## cubic Cs3Sb [Fm-3m], (111) surface
r²SCAN+rVV10 results
remark: may be polar
surface energy: 0.3 J/m2

## MgZr₃PdPt₂In₂ [Amm2], (010) facet, terminated by Zr over Pt
DFT-r2SCAN results
surface energy: 1.7 J/m2

## Fe₂NiGa inverse Heusler alloy, (110) facet, 6.0 Å film
SevenNet-0 (machine-learned potential) results
surface energy: 1.7 J/m2

## Mg₅Si₃ [I4/mcm], (101) facet
DFT-PBEsol results
surface energy: 0.9 J/m2

## FeNi6Si [Fm-3m], (110) surface
DFT-r2SCAN results
surface energy: 2.5 J/m2

## Sr₂YSbO₆ [R3̄], (112̄0) facet, terminated by O over O and O
DFT-r2SCAN results
surface energy: 1.3 J/m2

## SrAlIO6 [P312], (2-1-12) surface
DFT-r2SCAN results
surface energy: 1.2 J/m2

## Hf₃V₂Ge₃ [P6₃/mcm], (101̄0) facet
DFT-r2SCAN results
surface energy: 1.9 J/m2

## SbO(PO₄) [C2/c], (100) facet
DFT-r2SCAN results
surface energy: 1.2 J/m2

## LiBe2BO4 [I-42m], (103) surface
DFT-r2SCAN results
surface energy: 1.5 J/m2

## TlAgSe [Pnma], (100) facet, terminated by half a plane of Tl over AgSe, AgSe and 2 Tl
DFT-r2SCAN results
surface energy: 0.2 J/m2

## W(TeO₃)₃ [P6₃], (101̄2) facet
r²SCAN+rVV10 results
surface energy: 0.7 J/m2

## K₂WSe₄ [Pnma], (001) facet
r²SCAN+rVV10 results
surface energy: 0.2 J/m2

## Mg4VO5 [I4/m], (110) surface, ending in half a plane of VO over MgO
r²SCAN+U results
surface energy: 1.9 J/m2

## Ta₂W₃Mo₂ [R3̄m], (0001) facet, 12.9 Å film
DFT-r2SCAN results
surface energy: 4.1 J/m2

## Ti₂CrC₃ [P6₃/mmc], (213̄0) facet
DFT-r2SCAN results
surface energy: 2.8 J/m2

## CoBe [Pm3̄m], (210) facet
DFT-r2SCAN results
surface energy: 2.6 J/m2

## V₂O₅ [P4/n], (001) facet
DFT-r2SCAN results
surface energy: 0.1 J/m2

## Ti₃Pd₂ [P4/mmm], (110) facet, 8.0 Å film
r²SCAN+rVV10 results
remark: doubtful: it includes the strain energy of another functional's geometry
surface energy: 2.1 J/m2

## Re2PS4I2 [P-1], (01-1) surface
r²SCAN+rVV10 results
surface energy: 0.3 J/m2

## α-LiBi, (100) facet
r²SCAN+rVV10 results
surface energy: 0.6 J/m2

## Sc₁₇B₃₆Sb [R3̄m], (011̄2) facet
DFT-r2SCAN results
surface energy: 2.3 J/m2

## ZnAl₃ [Pm3̄m], (221) facet
DFT-r2SCAN results
surface energy: 0.9 J/m2

## Zr₃C [R3̄m], (112̄0) facet, 8.1 Å film
DFT-r2SCAN results
surface energy: 2.1 J/m2